Simulation summary

r²SCAN run on Na6ZnSi2 in C2/m finished: formation energy relative to the convex hull = 15 meV atom⁻¹, cohesion energy = 1.96 eV/atom, ρ_calc = 1.97 g/cm^3